formula  symmetry  method  result
I7 Rb4 Y1  C2/m, #12  r2SCAN+rVV10  unit-cell volume 1226 Å³; number of formula units Z 2
Al1 Co1 Nb1 Ni1  F-43m, #216  GGA-PBEsol  unit cell volume (16 atoms) 205.5 Å³
Ta7 W1  P-4m2, #115  GGA-PBEsol  conventional cell volume (Z = 1) 142.6 Å³; volume per atom 17.83 Å³
C2 In1 Nb4 Sn1  P-6m2, #187  r²SCAN  unit cell volume 126.9 Å³; number of formula units Z 1
β-cristobalite SiO2  Fd-3m, #227  GGA-PBEsol  volume of the unit cell (Z = 8) 411.2 Å³
H1 N1 Sr2  R3m, #160  HSE  unit cell volume (hexagonal axes) 240.5 Å³; number of formula units Z 3; volume per atom 20.04 Å³
Cr1 Pd1 Sb2  P-3m1, #164  SevenNet-0 (machine-learned potential)  cell volume (Z = 1) 83.93 Å³
B2 Co1 Fe2  P4/mbm, #127  r²SCAN  volume of the conventional unit cell (10 atoms) 86.70 Å³; volume per atom 8.670 Å³